First-principles data

formula  symmetry  method  result
monoclinic N4 Na1 Sc1 Zn4  P2/m  DFT-LDA  unit cell volume (10 atoms) 108.6 Å³
rhombohedral Cl6 Li1 Na1 Sn2  R3  HISS+SOC  unit cell volume (hexagonal axes) 861.4 Å³; number of formula units Z 3